DFT results

## triclinic Ag5AuSe3 in #2
r²SCAN results
energy above hull (E_hull): 99 meV atom⁻¹
atomisation energy per atom: 2.86 eV per atom
density of states at the Fermi level: 0.03 per eV per atom
unrenormalised electronic heat capacity coefficient: 0.72 mJ/(mol K²)
calculated density: 8.27 g/cc
heat of formation with spin-orbit effects included: -0.036 eV per atom

## cubic YPd2Ag in #225
r²SCAN results
energy above hull (E_hull): 88 meV atom⁻¹
atomisation energy per atom: 4.42 eV per atom
density of states at the Fermi level: 0.51 per eV per atom
unrenormalised electronic heat capacity coefficient: 4.84 mJ/(mol K²)
calculated density: 9.24 g/cc